Calculated properties

KCu3Te2 [C2/m], mobile electrons / HSE06+SOC / maximum S²σ/τ at 300 K for abs(S) ≥ 100 μV/K: 11 ×10¹⁰ W/(m K² s)
CaSnV2O8 [C2/m], holes / r²SCAN+SOC / maximum S²σ/τ at 300 K: 8.3 ×10¹⁰ W/(m K² s) / maximum S²σ/τ at 600 K: 22 ×10¹⁰ W/(m K² s) / maximum S²σ/τ at 900 K: 31 ×10¹⁰ W/(m K² s)
AgCdInS3 [Cm], mobile electrons / r²SCAN+SOC (remark: The undoped crystal's own electrons and holes change the coefficient by 10 μV/K or more up to 10¹⁸ per cm³ at 900 K, and the second set's often at heavier doping and lower temperature too. Those values hang on the gap, and on giving electrons and holes the same relaxation time. r2SCAN usually makes a gap too narrow. HSE06 gives these bands a gap of 1.25 eV) / maximum S²σ/τ at 300 K: 1.4 ×10¹⁰ W/(m K² s) / maximum S²σ/τ at 600 K: 3.9 ×10¹⁰ W/(m K² s) / maximum S²σ/τ at 900 K: 7.2 ×10¹⁰ W/(m K² s)
LaCuW2O8 [P-1], mobile electrons / r²SCAN+SOC / maximum S²σ/τ at 300 K: 10 ×10¹⁰ W/(m K² s) / maximum S²σ/τ at 600 K: 19 ×10¹⁰ W/(m K² s) / maximum S²σ/τ at 900 K: 22 ×10¹⁰ W/(m K² s)